Calculations on (SnO2)0.683(In2O3)0.242(WO3)0.075 glass with r2SCAN+rVV10 (remark: a learned potential made the glass) yield a high-frequency dielectric constant of 4.28 and a static dielectric constant of 15.3.
Calculations on Si0.67Al0.33O0.976N0.573 glass with r2SCAN+rVV10 (remark: a learned potential made the glass) yield a high-frequency dielectric constant of 3.05 and a static dielectric constant of 7.09.
With r2SCAN+rVV10, we obtain for Sb40S60 glass (at.%) (remark: a learned potential made the glass) a high-frequency dielectric constant of 7.74 and a static dielectric constant of 22.0.
With r2SCAN+rVV10, we obtain for (SiO2)0.701(K2O)0.195(Na2O)0.104 glass (remark: a learned potential made the glass; the cells have voids) a high-frequency dielectric constant of 2.27 and a static dielectric constant of 6.80.
Calculations on (HfO2)0.61(Al2O3)0.13(SrO)0.26 glass with r2SCAN+rVV10 (remark: a learned potential made the glass) yield a high-frequency dielectric constant of 3.62 and a static dielectric constant of 15.1.
With r2SCAN+rVV10, we obtain for (Al2O3)0.439(MgO)0.245(GeO2)0.201(SiO2)0.115 glass (remark: a learned potential made the glass) a high-frequency dielectric constant of 2.80 and a static dielectric constant of 8.25.
Calculations on (SiO2)0.734(Al2O3)0.203(P2O5)0.063 glass with r2SCAN+rVV10 (remark: a learned potential made the glass) yield a high-frequency dielectric constant of 2.31 and a static dielectric constant of 4.72.
With r2SCAN+rVV10, we obtain for (Nb2O5)0.379(SiO2)0.621 glass (remark: a learned potential made the glass; the cells have voids) a high-frequency dielectric constant of 3.27 and a static dielectric constant of 10.4.
With r2SCAN+rVV10, we obtain for an amorphous solid of 49.0% Na2O, 1.0% La2O3, 50.0% B2O3 by moles (remark: a learned potential made the glass) a high-frequency dielectric constant of 2.23 and a static dielectric constant of 6.34.
With r2SCAN+rVV10, we obtain for amorphous Ge35Sb8Se57 (remark: a learned potential made the glass) a high-frequency dielectric constant of 9.23 and a static dielectric constant of 19.1.
With r2SCAN+rVV10, we obtain for amorphous Ta55Hf27Zr10Nb8 oxide (remark: a learned potential made the glass) a high-frequency dielectric constant of 4.31 and a static dielectric constant of 18.6.
Calculations on amorphous Hf50La39Si11 oxynitride with 13% N with r2SCAN+rVV10 (remark: a learned potential made the glass) yield a high-frequency dielectric constant of 4.38 and a static dielectric constant of 20.6.